Q: What does r2SCAN with HSE06 band edges give for C vacancy in Al2CS (space group I-42d) (remark: further charges may be stable)?
A: The transition level above valence band (+2/+1) is 1.64 eV, the transition level below conduction band (+2/+1) is 0.89 eV, the transition level above valence band (+1/0) is 2.00 eV and the transition level below conduction band (+1/0) is 0.52 eV.

Q: What does hybrid DFT (HSE06) give for a tungsten-on-thulium antisite defect (W_Tm) in TmAcWO6 (space group P312) (remark: 4f levels left out)?
A: The transition level above valence band (0/-1) is 4.17 eV, the transition level below conduction band (0/-1) is 0.51 eV, the transition level above valence band (-1/-2) is 4.35 eV and the transition level below conduction band (-1/-2) is 0.33 eV.

Task: estimate the DD-RSH-CAM result for a carbon atom occupying a nitrogen lattice site (C_N) in ordered Na0.5Li0.5BNH5 (space group P-1) (site 2i at 0.49 0.22 0.12).
Answer: transition level above valence band (+1/0) 5.15 eV, transition level below conduction band (+1/0) 3.03 eV, transition level above valence band (0/-1) 5.52 eV and transition level below conduction band (0/-1) 2.66 eV

Q: What does r2SCAN with HSE06 band edges give for a silicon atom occupying a phosphorus lattice site (Si_P) in Zn7P10 (space group Fdd2) (site 16b at 0.05 0.37 0.6)?
A: The transition level above valence band (+1/0) is 0.49 eV, the transition level below conduction band (+1/0) is 1.63 eV, the transition level above valence band (0/-1) is 0.52 eV and the transition level below conduction band (0/-1) is 1.59 eV.